Computed values

compound, symmetry, theory, result
rhombohedral Hf2WMn3, R-3m, DFT (r2SCAN), Fermi-level DOS projected onto Hf 5d orbitals (per eV per Hf atom) 0.28; Fermi-level DOS projected onto W 5d orbitals (per eV per W atom) 0.35; Fermi-level DOS projected onto Mn 3d orbitals (per eV per Mn atom) 0.41
Ba2MgFeO6, Fm-3m, r²SCAN+U, Fermi-level DOS projected onto Ba 5d orbitals (per eV per Ba atom) 0.038; Fermi-level DOS projected onto Fe 3d orbitals (per eV per Fe atom) 0.035; Fermi-level DOS projected onto O 2p orbitals (per eV per O atom) 0.71
orthorhombic Zr2PtAl, Amm2, DFT (r2SCAN), Fermi-level DOS projected onto Zr 4d orbitals (per eV per Zr atom) 1.35; Fermi-level DOS projected onto Pt 5d orbitals (per eV per Pt atom) 0.36; Fermi-level DOS projected onto Al 3p orbitals (per eV per Al atom) 0.34
cubic Fr2NaCdF6, Fm-3m, DFT (r2SCAN), Fermi-level DOS projected onto Cd 4d orbitals (per eV per Cd atom) 1.12; Fermi-level DOS projected onto F 2p orbitals (per eV per F atom) 0.91
BaSrPdAg, F-43m, DFT (r2SCAN), Fermi-level DOS projected onto Ba 5d orbitals (per eV per Ba atom) 1.00; Fermi-level DOS projected onto Sr 4d orbitals (per eV per Sr atom) 0.51; Fermi-level DOS projected onto Pd 4d orbitals (per eV per Pd atom) 0.10; Fermi-level DOS projected onto Ag 4d orbitals (per eV per Ag atom) 0.023
monoclinic Au6Ga2Sn, C2/m, DFT (r2SCAN), Fermi-level DOS projected onto Au 5d orbitals (per eV per Au atom) 0.093; Fermi-level DOS projected onto Ga 4s orbitals (per eV per Ga atom) 0.12; Fermi-level DOS projected onto Ga 4p orbitals (per eV per Ga atom) 0.38; Fermi-level DOS projected onto Sn 5s orbitals (per eV per Sn atom) 0.076; Fermi-level DOS projected onto Sn 5p orbitals (per eV per Sn atom) 0.49
tetragonal Ba3Rh2O7, I4/mmm, DFT (r2SCAN), Fermi-level DOS projected onto Ba 5d orbitals (per eV per Ba atom) 0.074; Fermi-level DOS projected onto Rh 4d orbitals (per eV per Rh atom) 1.50; Fermi-level DOS projected onto O 2p orbitals (per eV per O atom) 0.33
Mg13Rh, C2/m, DFT (r2SCAN), Fermi-level DOS projected onto Rh 4d orbitals (per eV per Rh atom) 0.29
hexagonal SrMg6Au4, P-6m2, DFT (r2SCAN), Fermi-level DOS projected onto Sr 4d orbitals (per eV per Sr atom) 0.95; Fermi-level DOS projected onto Au 5d orbitals (per eV per Au atom) 0.051
orthorhombic Ca7Sn3N2, Cmmm, DFT (r2SCAN), Fermi-level DOS projected onto Ca 3d orbitals (per eV per Ca atom) 0.040; Fermi-level DOS projected onto Sn 5s orbitals (per eV per Sn atom) 0.029; Fermi-level DOS projected onto Sn 5p orbitals (per eV per Sn atom) 0.14; Fermi-level DOS projected onto N 2p orbitals (per eV per N atom) 0.024
MgAuAl4Ge2, R-3m, DFT (r2SCAN), Fermi-level DOS projected onto Au 5d orbitals (per eV per Au atom) 0.028; Fermi-level DOS projected onto Al 3p orbitals (per eV per Al atom) 0.11; Fermi-level DOS projected onto Ge 4s orbitals (per eV per Ge atom) 0.008; Fermi-level DOS projected onto Ge 4p orbitals (per eV per Ge atom) 0.20
tetragonal Pd5Pt4Al4, I4/m, DFT (r2SCAN), Fermi-level DOS projected onto Pd 4d orbitals (per eV per Pd atom) 0.25; Fermi-level DOS projected onto Pt 5d orbitals (per eV per Pt atom) 0.33; Fermi-level DOS projected onto Al 3p orbitals (per eV per Al atom) 0.28
orthorhombic Mg3RhBi, Pmma, DFT (r2SCAN), Fermi-level DOS projected onto Rh 4d orbitals (per eV per Rh atom) 0.27; Fermi-level DOS projected onto Bi 6s orbitals (per eV per Bi atom) 0.027; Fermi-level DOS projected onto Bi 6p orbitals (per eV per Bi atom) 0.41
SmPtAs, P63/mmc, DFT (r2SCAN), Fermi-level DOS projected onto Sm 5d orbitals (per eV per Sm atom) 0.44; Fermi-level DOS projected onto Pt 5d orbitals (per eV per Pt atom) 0.078; Fermi-level DOS projected onto As 4s orbitals (per eV per As atom) 0.009; Fermi-level DOS projected onto As 4p orbitals (per eV per As atom) 0.092
Pt3InO6, Cmmm, DFT (r2SCAN), Fermi-level DOS projected onto Pt 5d orbitals (per eV per Pt atom) 0.50; Fermi-level DOS projected onto In 5s orbitals (per eV per In atom) 0.007; Fermi-level DOS projected onto In 5p orbitals (per eV per In atom) 0.030; Fermi-level DOS projected onto O 2p orbitals (per eV per O atom) 0.15
orthorhombic YCuSn3, Pbcm, DFT (r2SCAN), Fermi-level DOS projected onto Y 4d orbitals (per eV per Y atom) 0.65; Fermi-level DOS projected onto Cu 3d orbitals (per eV per Cu atom) 0.12; Fermi-level DOS projected onto Sn 5s orbitals (per eV per Sn atom) 0.048; Fermi-level DOS projected onto Sn 5p orbitals (per eV per Sn atom) 0.40
monoclinic Ca2InBi6, C2/m, r²SCAN+rVV10, Fermi-level DOS projected onto Ca 3d orbitals (per eV per Ca atom) 0.27; Fermi-level DOS projected onto In 5s orbitals (per eV per In atom) 0.15; Fermi-level DOS projected onto In 5p orbitals (per eV per In atom) 0.17; Fermi-level DOS projected onto Bi 6s orbitals (per eV per Bi atom) 0.026; Fermi-level DOS projected onto Bi 6p orbitals (per eV per Bi atom) 0.45
Pd2GaAl4, R-3m, DFT (r2SCAN), Fermi-level DOS projected onto Pd 4d orbitals (per eV per Pd atom) 0.13; Fermi-level DOS projected onto Ga 4s orbitals (per eV per Ga atom) 0.039; Fermi-level DOS projected onto Ga 4p orbitals (per eV per Ga atom) 0.37; Fermi-level DOS projected onto Al 3p orbitals (per eV per Al atom) 0.34
monoclinic Mg16ZnAl12, Cm, DFT (r2SCAN), Fermi-level DOS projected onto Zn 3d orbitals (per eV per Zn atom) 0.008; Fermi-level DOS projected onto Al 3p orbitals (per eV per Al atom) 0.29
Ti4CuGe3, I4/mcm, DFT (r2SCAN), Fermi-level DOS projected onto Ti 3d orbitals (per eV per Ti atom) 1.21; Fermi-level DOS projected onto Cu 3d orbitals (per eV per Cu atom) 0.11; Fermi-level DOS projected onto Ge 4s orbitals (per eV per Ge atom) 0.011; Fermi-level DOS projected onto Ge 4p orbitals (per eV per Ge atom) 0.12
tetragonal Pd4Pt4Sb, I4/mmm, DFT (r2SCAN), Fermi-level DOS projected onto Pd 4d orbitals (per eV per Pd atom) 0.77; Fermi-level DOS projected onto Pt 5d orbitals (per eV per Pt atom) 1.06; Fermi-level DOS projected onto Sb 5s orbitals (per eV per Sb atom) 0.11; Fermi-level DOS projected onto Sb 5p orbitals (per eV per Sb atom) 0.16
monoclinic FePd3Pt2, P21/m, DFT (r2SCAN), Fermi-level DOS projected onto Fe 3d orbitals (per eV per Fe atom) 0.63; Fermi-level DOS projected onto Pd 4d orbitals (per eV per Pd atom) 0.72; Fermi-level DOS projected onto Pt 5d orbitals (per eV per Pt atom) 0.67
monoclinic AgAuSe2, C2/m, DFT (r2SCAN), Fermi-level DOS projected onto Ag 4d orbitals (per eV per Ag atom) 0.057; Fermi-level DOS projected onto Au 5d orbitals (per eV per Au atom) 0.066; Fermi-level DOS projected onto Se 4p orbitals (per eV per Se atom) 0.18
orthorhombic Am2Se2S, Cmcm, r²SCAN+rVV10, Fermi-level DOS projected onto Am 6d orbitals (per eV per Am atom) 0.14; Fermi-level DOS projected onto Am 5f orbitals (per eV per Am atom) 1.48; Fermi-level DOS projected onto Se 4p orbitals (per eV per Se atom) 0.38; Fermi-level DOS projected onto S 3p orbitals (per eV per S atom) 0.23
SrBi2, P21/m, r²SCAN+rVV10, Fermi-level DOS projected onto Sr 4d orbitals (per eV per Sr atom) 0.097; Fermi-level DOS projected onto Bi 6s orbitals (per eV per Bi atom) 0.022; Fermi-level DOS projected onto Bi 6p orbitals (per eV per Bi atom) 0.25
rhombohedral Sc8CTe3S3, R-3m, DFT (r2SCAN), Fermi-level DOS projected onto Sc 3d orbitals (per eV per Sc atom) 0.74; Fermi-level DOS projected onto C 2p orbitals (per eV per C atom) 0.017; Fermi-level DOS projected onto Te 5s orbitals (per eV per Te atom) 0.005; Fermi-level DOS projected onto Te 5p orbitals (per eV per Te atom) 0.051; Fermi-level DOS projected onto S 3p orbitals (per eV per S atom) 0.036
monoclinic AuRh2Te4, C2/m, DFT (r2SCAN), Fermi-level DOS projected onto Au 5d orbitals (per eV per Au atom) 0.15; Fermi-level DOS projected onto Rh 4d orbitals (per eV per Rh atom) 0.28; Fermi-level DOS projected onto Te 5s orbitals (per eV per Te atom) 0.019; Fermi-level DOS projected onto Te 5p orbitals (per eV per Te atom) 0.41
SrZnGa, C2/m, DFT (r2SCAN), Fermi-level DOS projected onto Sr 4d orbitals (per eV per Sr atom) 0.56; Fermi-level DOS projected onto Zn 3d orbitals (per eV per Zn atom) 0.009; Fermi-level DOS projected onto Ga 4s orbitals (per eV per Ga atom) 0.028; Fermi-level DOS projected onto Ga 4p orbitals (per eV per Ga atom) 0.63
monoclinic Ni2GaAs, P21/c, DFT (r2SCAN), Fermi-level DOS projected onto Ni 3d orbitals (per eV per Ni atom) 0.35; Fermi-level DOS projected onto Ga 4s orbitals (per eV per Ga atom) 0.055; Fermi-level DOS projected onto Ga 4p orbitals (per eV per Ga atom) 0.15; Fermi-level DOS projected onto As 4s orbitals (per eV per As atom) 0.048; Fermi-level DOS projected onto As 4p orbitals (per eV per As atom) 0.24
SrCr5S8, Cm, DFT (r2SCAN), Fermi-level DOS projected onto Sr 4d orbitals (per eV per Sr atom) 0.080; Fermi-level DOS projected onto Cr 3d orbitals (per eV per Cr atom) 0.50; Fermi-level DOS projected onto S 3p orbitals (per eV per S atom) 0.11
tetragonal Ca2FeNi3As4, P-4m2, DFT (r2SCAN), Fermi-level DOS projected onto Ca 3d orbitals (per eV per Ca atom) 0.18; Fermi-level DOS projected onto Fe 3d orbitals (per eV per Fe atom) 1.06; Fermi-level DOS projected onto Ni 3d orbitals (per eV per Ni atom) 0.61; Fermi-level DOS projected onto As 4s orbitals (per eV per As atom) 0.037; Fermi-level DOS projected onto As 4p orbitals (per eV per As atom) 0.28
monoclinic PtSbSe4, C2/m, r²SCAN+rVV10, Fermi-level DOS projected onto Pt 5d orbitals (per eV per Pt atom) 0.31; Fermi-level DOS projected onto Sb 5s orbitals (per eV per Sb atom) 0.57; Fermi-level DOS projected onto Sb 5p orbitals (per eV per Sb atom) 0.056; Fermi-level DOS projected onto Se 4p orbitals (per eV per Se atom) 0.60